SrCu₂O₂ (I4₁/amd)
functional: r²SCAN
unit cell volume: 293.1 Å³
number of atoms in the cell: 20

SnGe₁₀Si (Pm)
functional: DFT-LDA
conventional cell volume: 275.2 Å³
number of formula units Z: 1
volume per atom: 22.93 Å³

Fe2VGa (Fm-3m)
functional: r²SCAN
cell volume (16 atoms): 194.6 Å³

CaSnTeSe (P4/mmm)
functional: r2SCAN+rVV10
cell volume V: 117.6 Å³
number of formula units Z: 1

PbSn3Se4 (Cmmm)
functional: optB88-vdW
volume of the unit cell (Z = 2): 467.1 Å³

NbV₄Fe₅ (P4/mmm)
functional: PET-OMat-S (machine-learned potential)
unit cell volume: 123.5 Å³
number of formula units Z: 1

In₃NAs₂ (Imm2)
functional: PET-OMAD-S+D3(BJ) (machine-learned potential)
unit cell volume: 271.1 Å³
number of atoms in the cell: 12
volume per atom: 22.59 Å³

antimony trifluoride (Ama2)
functional: rVV10
cell volume (16 atoms): 253.0 Å³

Rb₂NaOsO₆ (Imm2)
functional: r²SCAN
volume of the unit cell: 307.8 Å³
number of atoms in the cell: 20
volume per atom: 15.39 Å³

ScNiB₃ (Cmcm)
functional: r²SCAN
volume of the conventional unit cell (Z = 4): 183.0 Å³

LuCuO₃ (R3̄c)
functional: r²SCAN
volume of the unit cell (hexagonal axes, 30 atoms): 312.5 Å³

WMo₂Si₆ (C222)
functional: GGA-PBE
volume of the conventional unit cell: 245.9 Å³
number of formula units Z: 2